TiWO5 [P4/n, no. 85] was studied in r2SCAN+U, where its unit cell volume (14 atoms) equals 185.4 Å³.
Within r²SCAN, Co32Si15B [Pm, no. 6] is found to have a unit cell volume of 497.8 Å³, a number of formula units Z of 1 and a volume per atom of 10.37 Å³.
Within r²SCAN, pyrochlore Y2Pt2O7 is found to have a unit cell volume of 1057 Å³ and a number of formula units Z of 8.
LiAl2 [I4/mmm, no. 139] was studied in PBE, where its unit cell volume (6 atoms) equals 100.3 Å³ and its volume per atom equals 16.72 Å³.
MgPbF6 [Fm-3m, no. 225] was studied in r²SCAN, where its unit cell volume (32 atoms) equals 525.2 Å³ and its volume per atom equals 16.41 Å³.
Within SevenNet-0 (machine-learned potential), Hf2TiVO8 [Cm] is found to have a unit cell volume (24 atoms) of 324.6 Å³.
Hf3TaCN3 [Pm-3m, no. 221] was studied in LDA, where its unit cell volume (Z = 1) equals 88.82 Å³.
BaCd2CTe [P3m1, no. 156] was studied in PET-MAD-S 1.6 (machine-learned potential), where its unit cell volume equals 129.8 Å³, its number of formula units Z equals 1 and its volume per atom equals 25.96 Å³.
wurtzite InN [P63mc] was studied in PBE, where its unit cell volume (Z = 2) equals 65.91 Å³.
Within rigid-ion Morse (force field), MnO [I-4m2, no. 119] (remark: doubtful) is found to have a unit cell volume (4 atoms) of 55.95 Å³.
Ca2CuO2Cl [R-3m, no. 166] was studied in r²SCAN, where its unit cell volume (hexagonal axes) equals 324.5 Å³, its number of formula units Z equals 3 and its volume per atom equals 18.03 Å³.
Within r²SCAN, AuInO2 [P63/mmc] is found to have a unit cell volume of 118.0 Å³ and a number of formula units Z of 2.
Within r²SCAN, Ba2SrTi2O7 [I4/mmm, no. 139] is found to have a unit cell volume (Z = 2) of 332.9 Å³ and a volume per atom of 13.87 Å³.
MnWN2 [R3m, no. 160] was studied in r²SCAN, where its unit cell volume (hexagonal axes) equals 127.9 Å³ and its number of atoms in the cell equals 12.
NaVFeF7 [Cmcm, no. 63] was studied in PBE+U, where its unit cell volume (40 atoms) equals 514.0 Å³ and its volume per atom equals 12.85 Å³.
Ga2GeTe4 [I-4m2, no. 119] was studied in PET-OMAD-S (machine-learned potential), where its unit cell volume (Z = 2) equals 372.0 Å³ and its volume per atom equals 26.57 Å³.
Pt9Cu3B5 [P-62m, no. 189] was studied in r²SCAN, where its unit cell volume equals 209.1 Å³ and its number of formula units Z equals 1.
Within PET-OMat-S (machine-learned potential), TaAlB [Cmcm, no. 63] is found to have a unit cell volume (12 atoms) of 151.9 Å³.
AcTe3S [P4/nmm, no. 129] was studied in r2SCAN+rVV10, where its unit cell volume equals 312.4 Å³ and its number of formula units Z equals 2.
KNaLiRhH6 [F-43m, no. 216] was studied in PBEsol, where its unit cell volume (40 atoms) equals 419.9 Å³ and its volume per atom equals 10.50 Å³.
Within SevenNet-l3i5+D3(BJ) (machine-learned potential), SnCdO2 [P21/m, no. 11] is found to have a unit cell volume (Z = 2) of 133.2 Å³ and a volume per atom of 16.65 Å³.
PdAuAl2 [Pmn21, no. 31] was studied in BEEF-vdW, where its unit cell volume equals 134.6 Å³, its number of formula units Z equals 2 and its volume per atom equals 16.83 Å³.
GdRh3 [P63/mmc, no. 194] was studied in r²SCAN, where its unit cell volume equals 414.0 Å³, its number of atoms in the cell equals 24 and its volume per atom equals 17.25 Å³.
KLa2NbO6 [C2/m, no. 12] was studied in r²SCAN, where its unit cell volume (Z = 4) equals 631.6 Å³.
TaAu3 [P-6m2, no. 187] was studied in TM, where its unit cell volume (Z = 1) equals 68.98 Å³.
Mn2FePdNi2 [P3m1, no. 156] was studied in PET-OMat-S (machine-learned potential), where its unit cell volume equals 75.91 Å³, its number of formula units Z equals 1 and its volume per atom equals 12.65 Å³.
Sr5Cr4O9 [Cmmm, no. 65] was studied in r²SCAN, where its unit cell volume equals 518.0 Å³, its number of formula units Z equals 2 and its volume per atom equals 14.39 Å³.
Within EAM (force field), Fe6Co [I4/mmm, no. 139] is found to have a unit cell volume (Z = 2) of 162.9 Å³.
Ac2MgSiN4 [I-4, no. 82] was studied in r2SCAN+rVV10, where its unit cell volume (Z = 2) equals 240.6 Å³ and its volume per atom equals 15.04 Å³.
FeZnZr2O6 [R3, no. 146] was studied in r²SCAN, where its unit cell volume (hexagonal axes, 30 atoms) equals 352.0 Å³.
Within r2SCAN+rVV10, BaAgBSe3 [C2/m, no. 12] is found to have a unit cell volume (Z = 4) of 609.1 Å³.
Within PET-OMat-S (machine-learned potential), FeCoNi [P3m1, no. 156] is found to have a unit cell volume (Z = 1) of 33.27 Å³.